First-principles data

monoclinic Mg₃HfTi₂N₆ [C2/m] | r2SCAN | gap slope with pressure -5.5 meV/GPa | calculated gap slope with log volume 1.14 eV | calculated least direct gap slope with log volume 0.77 eV | hydrostatic bulk modulus 208 GPa
cubic EuMgNiH₄ [P2₁3] | r2SCAN | gap slope with pressure -20.9 meV/GPa | calculated gap slope with log volume 1.14 eV | calculated least direct gap slope with log volume 1.03 eV | log moment slope with log volume 0.04 | hydrostatic bulk modulus 54.4 GPa
monoclinic Ba₃SrRu₂O₉ [C2/c] | r2SCAN | gap slope with pressure -10.4 meV/GPa | calculated gap slope with log volume 0.98 eV | calculated least direct gap slope with log volume 0.94 eV | log moment slope with log volume 0.40 | hydrostatic bulk modulus 95.1 GPa
K4SrSi3O9 [Ama2] | r2SCAN | gap slope with pressure 90.6 meV/GPa | calculated gap slope with log volume -5.89 eV | calculated least direct gap slope with log volume -5.98 eV | hydrostatic bulk modulus 65.0 GPa
GdO2 [C2/m] | r2SCAN | gap slope with pressure 13.4 meV/GPa | calculated gap slope with log volume -2.00 eV | calculated least direct gap slope with log volume -3.84 eV | log moment slope with log volume 0.02 | hydrostatic bulk modulus 149 GPa
tetragonal Cd₂SnSiP₄ [I-4] | r2SCAN | gap slope with pressure 87.0 meV/GPa | calculated gap slope with log volume -6.35 eV | calculated least direct gap slope with log volume -6.35 eV | hydrostatic bulk modulus 73.0 GPa
triclinic C₁₈H₂₈FeN₁₄O₂Se₂ [P-1] | r²SCAN+rVV10 | gap slope with pressure -31.4 meV/GPa | calculated gap slope with log volume 0.54 eV | calculated least direct gap slope with log volume 0.55 eV | hydrostatic bulk modulus 17.3 GPa
C6H17GeN3S3 [P-1] | r²SCAN+rVV10 | gap slope with pressure -49.7 meV/GPa | calculated gap slope with log volume 0.70 eV | calculated least direct gap slope with log volume 1.09 eV | hydrostatic bulk modulus 14.1 GPa